NaCrU2O8 [Cmmm]; r²SCAN+U shifted to the HSE06 gap; static refractive index n(0): 2.20; ε_inf: 4.85; refractive index at a wavelength of 589 nm: 2.29; double refraction at long wavelengths: 0.286; Δn(589 nm): 0.331; Abbe number (νd): 17
Ba3 S7 V2 [#173]; r²SCAN+rVV10 shifted to the HSE06 gap; static refractive index n(0): 2.49; ε_inf: 6.22; refractive index at a wavelength of 589 nm: 2.26; double refraction at long wavelengths: 0.427; Δn(589 nm): 1.503; lowest photon energy with direct absorption coefficient α_dir ≥ 1 μm⁻¹: 1.73 eV
Bi2Te2S [P21/m]; r²SCAN+rVV10 shifted to the HSE06 gap; static refractive index n(0): 4.74; ε_inf: 22.4; refractive index at a wavelength of 589 nm: 4.00; double refraction at long wavelengths: 1.664; Δn(589 nm): 2.065; lowest photon energy with direct absorption coefficient α_dir ≥ 1 μm⁻¹: 0.96 eV
Hf1 O6 Pb1 Ra2 [#225]; r²SCAN shifted to the HSE06 gap; static refractive index n(0): 2.11; ε_inf: 4.46; refractive index at a wavelength of 589 nm: 2.17; Abbe number (νd): 23; lowest photon energy with direct absorption coefficient α_dir ≥ 1 μm⁻¹: 3.76 eV; calculated onset energy in excess of the band gap Eg: 0.29 eV